With r2SCAN+rVV10, we obtain for the P4̄m2 InGaAs₂(100) [zincblende (110)]/Pnma tin selenide (100) interface a work of separation of 0.40 J/m², a shortest distance across of 2.72 Å and an interface dipole of 0.60 eV.

With MEAM (force field), we obtain for CoNi (space group P4/nmm) (2 + 2 superlattice) a volume of 11.0 Å³ per atom.

Calculations on intermetallic LaNiCu₂ (space group #166) with HSE06 hybrid DFT yield a density of states within about 0.2 eV of the Fermi level of 0.706 states/eV per atom and a mean Fermi velocity of 3.579 10⁵ m/s.

Calculations on Ta2V3Mo (space group R-3m) with r2SCAN meta-GGA (remark: metallic, and in good metals electrons carry most of the heat) yield an electronic thermal conductivity by Wiedemann Franz at 300 K of 51 W/(m K), a bulk over shear modulus of 2.54, a longitudinal sound speed of 5.57 km/s, a transverse sound speed of 2.83 km/s, a mean sound speed of 3.17 km/s, a Debye temperature of 380 K and a minimum lattice thermal conductivity of 1.0 W/(m K).

Calculations on F_S-Hᵢ in 2H-molybdenum disulfide (space group #194) with HSE06 hybrid DFT (remark: shallow levels aren't counted) yield a highest stable charge of 2 e and a lowest stable charge of -1 e.

With r2SCAN meta-GGA, we obtain for CsLi(NH₂)₂ (space group #180) an elastic constant (C11) of 29.3 GPa, an elastic constant (C12) of 13.6 GPa, an elastic constant (C13) of 13.0 GPa, an elastic constant (C33) of 53.0 GPa and an elastic constant (C44) of 8.6 GPa.

Calculations on the strontium antimonide Sr₃Sb (space group #62) with r2SCAN+rVV10 yield a states at Fermi level with spin-orbit coupling of 0.33 per eV per atom.

Calculations on thionyl fluoride (SOF₂) (space group #29) with r2SCAN+D3(BJ) yield a lowest optical phonon at the zone centre (negative if imaginary) of 28.14 cm⁻¹.

Calculations on C₁₈H₈N₅S₂ (space group #11) with r2SCAN+rVV10 yield a net magnetic moment of 0.01 μB per atom.

Calculations on the calcium germanide CaGe (space group #63) (+3% biaxial strain in the (001) plane, other dimensions held) with MACE-MPA-0 (machine-learned potential) yield a lowest optical phonon at the zone centre (negative if imaginary) of 71.88 cm⁻¹.

With r2SCAN meta-GGA, we obtain for SbO₂F (space group #15) an energy above hull of 40 meV/atom, a cohesive energy of 3.96 eV/atom, a density of 5.70 g/cm³ and a formation energy with spin-orbit coupling of -1.677 eV/atom.

With r2SCAN meta-GGA, we obtain for intermetallic MgNbZn₂ (space group #123) a lattice constant a of 2.947 Å, a lattice constant c of 7.446 Å, a density of 6.365 g/cm³, a mean distance to the nearest neighbour of 2.790 Å and a shortest distance between two atoms of 2.785 Å.